r²SCAN+rVV10 run on HgGa4Sb4Te [R3m] finished: average on-site IFC (Hg) = 76 N/m, average on-site IFC (Ga) = 128 N/m, average on-site IFC (Sb) = 150 N/m, average on-site IFC (Te) = 114 N/m
LDA run on ZnScS2 [R-3m] finished: volume per atom = 16 Å³/atom